{"compound": "LaYZn2As2O2", "space_group": "P4mm", "system": "O vacancy", "method": "r2SCAN with HSE06 band edges", "remark": "further charges may be stable", "PL FWHM (300 K, electron capture, initial charge +2) [eV]": 0.42}
{"compound": "strontium magnesium sulfide (SrMg2S3)", "space_group": "P-3m1", "system": "nickel on the magnesium site", "method": "r2SCAN with HSE06 band edges", "emission FWHM at 300 K for hole capture in charge state -1 [eV]": 0.60}
{"compound": "Y2(CN2)3", "space_group": "R-3c", "system": "magnesium on the yttrium site", "method": "r2SCAN with HSE06 band edges", "remark": "further charges may be stable", "PL FWHM (300 K, electron capture, initial charge 0) [eV]": 0.60}
{"compound": "strontium titanium oxide (Sr6TiO8)", "space_group": "Fm-3m", "system": "interstitial strontium", "method": "r2SCAN with HSE06 band edges", "remark": "further charges may be stable", "emission FWHM at 300 K for hole capture in charge state +1 [eV]": 0.68}
{"compound": "lanthanum scandium aluminum oxide (La2ScAlO6)", "space_group": "P21/c", "system": "missing oxygen atom, site 4e at 0.19 0.01 0.26", "method": "r2SCAN with HSE06 band edges", "emission FWHM at 300 K for hole capture in charge state +1 [eV]": 0.60}
{"compound": "BiMg2O2(PO4)", "space_group": "Pnma", "system": "antisite magnesium on the bismuth sublattice", "method": "r2SCAN with HSE06 band edges", "PL FWHM (300 K, electron capture, initial charge 0) [eV]": 0.67}
{"compound": "Fr3Lu(PO4)2", "space_group": "P-3m1", "system": "F on O's site, site 2d at 1/3 2/3 0.87", "method": "r2SCAN with HSE06 band edges", "emission FWHM at 300 K for hole capture in charge state -1 [eV]": 0.82}
{"compound": "LaLuO3", "space_group": "Pnma", "system": "V on Lu's site", "method": "r2SCAN with HSE06 band edges", "PL FWHM (300 K, electron capture, initial charge +1) [eV]": 0.68}
{"compound": "brownmillerite Sr2ScGaO5", "system": "missing gallium atom", "method": "r2SCAN with HSE06 band edges", "remark": "further charges may be stable", "PL FWHM (300 K, electron capture, initial charge -2) [eV]": 0.72}
{"compound": "tetragonal perovskite BaTiO3", "system": "tungsten on the titanium site", "method": "HSE06", "remark": "further charges may be stable; By its imaginary polar vibration the perfect crystal would distort at 0 K, and these numbers are for the undistorted form", "emission FWHM at 300 K for hole capture in charge state +1 [eV]": 0.65}
{"compound": "CdZn3Se4", "space_group": "P-43m", "system": "Cr on Zn's site", "method": "r2SCAN with HSE06 band edges", "PL FWHM (300 K, electron capture, initial charge +1) [eV]": 0.31}
{"compound": "magnesium beryllium oxide (MgBeO2)", "space_group": "Pna21", "system": "lithium on the magnesium site", "method": "r2SCAN with HSE06 band edges", "remark": "further charges may be stable", "PL FWHM (300 K, electron capture, initial charge 0) [eV]": 0.86}
{"compound": "Sc2(SeO3)3", "space_group": "P63/m", "system": "missing oxygen atom, site 12i at 0.17 0.75 0.58", "method": "r2SCAN with HSE06 band edges", "remark": "further charges may be stable", "PL FWHM (300 K, electron capture, initial charge +1) [eV]": 0.70}
{"compound": "orthorhombic perovskite YGaO3", "system": "missing gallium atom", "method": "r2SCAN with HSE06 band edges", "remark": "further charges may be stable", "PL FWHM (300 K, electron capture, initial charge -2) [eV]": 0.64}
{"compound": "Ca3SbBO3", "space_group": "P63/mmc", "system": "Ca vacancy, site 4f at 1/3 2/3 0.61", "method": "r2SCAN with HSE06 band edges", "remark": "further charges may be stable", "PL FWHM (300 K, electron capture, initial charge -1) [eV]": 0.44}
{"compound": "stannite Ag2CdSnS4", "system": "vanadium on the tin site", "method": "r2SCAN+rVV10 with HSE06 band edges", "PL FWHM (300 K, electron capture, initial charge +1) [eV]": 0.27}